{"compound": "monoclinic Mn2Fe(PO4)3", "space_group": "C2/c", "method": "r²SCAN+U", "E_f [eV/atom]": -2.22}
{"compound": "monoclinic Hf3Ti3C2N3", "space_group": "Cm", "system": "copper dissolved at low concentration", "method": "DFT (PBEsol)", "Cu solution enthalpy [eV]": 2.54, "enthalpy of solution of Cu at saturation [eV]": 2.65, "V(cell with one Cu solute) − V(pristine cell) [Å3]": 8.9, "enthalpy of solution at saturation relative to that from the pure element [eV]": 0.11}
{"compound": "tetragonal Y5CoHg4", "space_group": "P4/mmm", "system": "at 2 GPa", "method": "PBEsol+DMFT", "maximum PM-phase persistent d-shell moment [μ_B]": 0.694, "highest instantaneous on-site magnetic moment of the d electrons [μ_B]": 1.579, "quasiparticle mass renormalisation": 1.299}
{"compound": "Mg5In4Ga", "space_group": "P4/mmm", "method": "DFT (r2SCAN)", "In 5s projected DOS at the Fermi level (states/eV per In atom)": 0.098, "In 5p projected DOS at the Fermi level (states/eV per In atom)": 0.42, "Ga 4s projected DOS at the Fermi level (states/eV per Ga atom)": 0.11, "Ga 4p projected DOS at the Fermi level (states/eV per Ga atom)": 0.49}